Formula; Space group; Case; Method; Surface ionisation energy [eV]
Sn4(C2O4)(PO4)2; P21/c; (001) surface, ending in half a plane of Sn over O, from the bulk band edges; r²SCAN; 6.01